DFT results

With GLLB-SC, we obtain for calcium oxide (-1.2% isotropic strain within the (110) plane) (remark: doubtful) an electron band mass of 0.63 m_0. Experimentally, unstrained CaO (phase not stated) has an electron mass of 0.68 m_e (700 to 800 K, polaron, Hall mobility).
With r2SCAN+rVV10, we obtain for the (104) surface plane of beryllium hypophosphite in P41212, #92 (top layer H, then H4O) an occupied surface-state level above the bulk VBM of 1.37 eV, an energy of the lowest unoccupied surface state below the CBM of 0.53 eV and a tensile surface stress τ averaged over in-plane directions of -0.1 N/m.
With r2SCAN meta-GGA, we obtain for PtMg4Si2 in R-3m, #166 a real part of the dielectric constant at a wavelength of 633 nm of 6.0 and an imaginary permittivity ε″ at 633 nm of 12.
Calculations on Zn2Pd2Mg2Sc in C2/m, #12 with r2SCAN meta-GGA yield a reflectivity (450 nm) of 56 %, a reflectivity (550 nm) of 65 %, a reflectivity (633 nm) of 70 % and a reflectivity (650 nm) of 70 %.